orthorhombic C3H10Cl2N2Pt (Pbcm, orthorhombic) by r²SCAN+rVV10 -> nitrogen 2p occupation number per atom 3.8, VBM-referenced center of mass of the occupied N 2p partial DOS -7.38 eV, hydrogen 1s occupation number per atom 0.6, VBM-referenced center of mass of the occupied H 1s partial DOS -6.63 eV, platinum 5d occupation number per atom 8.6, VBM-referenced center of mass of the occupied Pt 5d partial DOS -2.23 eV
rhombohedral Sr3LaIr8 (R3m, rhombohedral) by DFT (r2SCAN) -> lanthanum 5d occupation number per atom 2.3, band center ε_5d − EF of occupied La states -2.88 eV, lanthanum 4f occupation number per atom 0.3, band center ε_4f − EF of occupied La states -1.82 eV, iridium 5d occupation number per atom 8.1, band center ε_5d − EF of occupied Ir states -2.53 eV